crystal & symmetry & case & theory & remark & result \\
\hline
hexagonal BeNaAs & No. 194 & - & r2SCAN+SOC & - & Seebeck coefficient S$_{a}$ of the undoped material at 900 K 192 uV/K \\
SiSe2 & I-42d & at 6 GPa & rSCAN & - & CBM effective mass 0.37 m_0 \\
AgScS2 & P-3m1 & - & r2SCAN with HSE06 band edges & - & p-type Fermi-level pinning energy relative to the valence band maximum 0.21 eV; n-type doping limit below the CBM 0.98 eV \\
Fd-3m Ca2Ta2O7(100) on F-43m BN(110) & - & - & r2SCAN+rVV10 & - & work of separation 1.12 J m⁻²; minimum atom–atom distance between film and substrate 1.41 Å; interface dipole potential 0.0329 eV \\
B19 RhMo & - & - & r²SCAN & - & length of lattice vector a 4.408 Å; unit-cell edge length b 2.738 Å; unit-cell edge length c 4.816 Å; mass density 11.36 g/cm³; mean distance to the closest neighbouring atom 2.700 Å; shortest Mo–neighbor distance in the first coordination shell 2.700 Å \\
tetragonal KHI$_{2}$ & No. 140 & - & HSE & - & length of lattice vector a 8.071 Å; unit-cell edge length c 8.873 Å; mass density 3.378 g/cm³; mean distance to the closest neighbouring atom 2.363 Å; closest atom–atom distance 1.905 Å \\
monoclinic V$_{2}$O$_{9}$Se$_{2}$ & No. 14 & vanadium self-interstitial & r2SCAN+rVV10 with HSE06 band edges & further charges may be stable & zero-phonon line energy E$_{ZPL}$ for capture of a hole by the defect with charge +2 1.86 eV; structural relaxation energy after a defect of charge +2 captures a hole 0.58 eV; average phonon energy ⟨ħω⟩ for hole trapping at a defect of charge +2 78 meV; S (Huang–Rhys, lower bound) for h⁺ capture at q = +2 7.4; classical barrier height E$_{b}$ for nonradiative h⁺ capture at q = +2 0.71 eV; emission maximum assuming radiative hole capture by a center of charge +2 1.28 eV \\
monoclinic Ti$_{4}$Na$_{2}$O$_{9}$ & No. 12 & - & r²SCAN & - & average Na Bader charge 0.90 e; average Ti Bader charge 2.30 e; average O Bader charge -1.22 e \\
ZnIn2SeS3 & P1 & at 600 K & r2SCAN+rVV10 & - & third-order anharmonic force in classically sampled thermal configurations as a percent of the harmonic force 27; percentage contribution of four-phonon processes to the scattering of heat-carrying phonons 17; wave-like tunneling share of κ$_{L}$ in percent 3 \\
tetragonal Pd$_{9}$MgY$_{2}$ & No. 123 & - & r²SCAN & - & ⟨V$_{Bader}$⟩(Y) 13.1 Å³; ⟨V$_{Bader}$⟩(Mg) 5.5 Å³; ⟨V$_{Bader}$⟩(Pd) 18.5 Å³ \\
K2NiCl5 & I4mm & - & r2SCAN+U+rVV10 & - & VBM offset between the two spin channels 0.13 eV; onset of opposite-spin states above the bottom of the conduction band 1.47 eV \\
tetragonal Pd$_{9}$TaSb$_{2}$ & No. 123 & - & r²SCAN & - & CIELAB lightness L* 82; redness (a*) 0.00; CIELAB b* 6; C* (CIELAB color) 6 \\
Cs3LiTh2S6 & C2/m & - & r2SCAN+rVV10 & - & calculated energy band gap 3.0 eV \\
orthorhombic CuSe & - & - & r2SCAN+rVV10 & - & CIELAB lightness L* 67; redness (a*) -6; CIELAB b* 6; C* (CIELAB color) 8 \\
cubic AgSbF$_{6}$ & No. 206 & $\mathrm{S_{F}}$ defect & HSE & - & (0/+) CTL above the VBM 0.70 eV; (0/+) CTL below the CBM 3.03 eV; (-/0) CTL above the VBM 2.18 eV; (-/0) CTL below the CBM 1.55 eV \\
tetragonal Ga$_{3}$Ni$_{2}$V & No. 123 & - & PET-OMat-S (machine-learned potential) & - & highest zone-center phonon frequency of the computed cell 282.6 cm⁻¹ \\
monoclinic Zn$_{5}$YMg$_{7}$ & No. 8 & neutral $\mathrm{Zn_{Mg}}$ defect (next to 7 Mg, 1 Y and 6 Zn), simulation box of 26 atoms & HSE & - & electronic DOS in a window of about ±0.4 eV centered on the Fermi energy 0.264 states/eV per atom \\
tetragonal IrRh$_{3}$La$_{2}$Si$_{4}$ & No. 115 & - & r²SCAN & - & formation energy from the elements -1.1 eV atom⁻¹ \\
orthorhombic In$_{2}$ZnPt$_{2}$NiZr$_{3}$ & No. 38 & - & r²SCAN & - & shear modulus 69.6 GPa; tensile modulus 180 GPa; Poisson's ratio σ 0.30; mass density 10.3 g/cm³; K 147 GPa; A$_{U}$ 0.22 \\
hexagonal NiHf$_{6}$Sb$_{2}$ & No. 189 & using the Hf$_{6}$NiGa$_{2}$ cell parameters & r²SCAN & - & frequency of the lowest Γ-point optical mode (negative values denote imaginary frequencies) 92.06 cm⁻¹ \\
Ba2RuCuN & P4/mmm & - & r2SCAN+rVV10 & - & electric field gradient V$_{zz}$ at Ba -22.9 ×10²¹ V/m²; EFG asymmetry parameter η at the Ba site 0.02; unsigned quadrupole coupling constant (QCC) of Ba 131 MHz; frequency of the uppermost Ba NQR line 65.4 MHz; electric field gradient V$_{zz}$ at Ru -23.8 ×10²¹ V/m²; EFG asymmetry parameter η at the Ru site 0.00 \\
trigonal YbCdO$_{2}$H$_{2}$Br$_{2}$ & No. 156 & - & r2SCAN+rVV10 & - & Fermi-level DOS including spin-orbit effects 0.64 per eV per atom \\
tetragonal La$_{2}$CaTe$_{4}$ & No. 122 & - & HSE & - & calculated minimum direct energy gap 1.84 eV; calculated E$_{g}$ (with SOC) 1.53 eV; calculated direct band gap with SOC 1.53 eV \\
MgZrIrIn & F-43m & Zr vacancy, in the growth that favours it most & r2SCAN with HSE06 band edges & further charges may be stable & ΔH$_{f}$ (E$_{F}$ = E$_{VBM}$ + E$_{g}$/2) -1.09 eV \\